First-principles data

CdIn4As4S (space group R3m), (11-20) facet, CdIn4As4S-terminated, with CdIn4As4S beneath, from the bulk band edges / r2SCAN+rVV10 / surface electron affinity 4.9 eV
Zn2SnGeP4 (space group I-4), (001) facet, terminated by a half-occupied layer of P, with ZnGe beneath, from the bulk band edges / DFT-HSE06 / surface electron affinity 4.0 eV
CuInSeS (space group I2_12_12_1), (110) facet, Se-terminated, with CuIn beneath, from the bulk band edges / DFT-r2SCAN / surface electron affinity 4.9 eV
MgBe2Zn2S5 (space group R3m), (11-20) surface, 5.5 Å film / r2SCAN+D3(BJ) / surface electron affinity 3.4 eV
Sr2Fe3O3Se2 (space group Pbam), (110) facet, terminated by a half-occupied layer of Fe, with Se beneath, from the bulk band edges / DFT-r2SCAN / surface electron affinity 3.3 eV
Ca4Sb2S (space group I-42d), (110) surface, ending in Ca (out of CaSb) over Ca, Sb (out of CaSb) and S, from the bulk band edges / DFT-HSE06 / surface electron affinity 0.8 eV
nickel thiophosphate (NiPS3) (space group C2/m), (001) facet, terminated by 3 S, with P beneath, from the bulk band edges / r2SCAN+rVV10 / surface electron affinity 4.7 eV
Er3CuSiS7 (space group P6_3), (11-20) facet, terminated by Er (out of ErS), with Er, S (out of ErS) and 2 S beneath, from the bulk band edges / DFT-r2SCAN (remark: 4f levels left out) / surface electron affinity 2.2 eV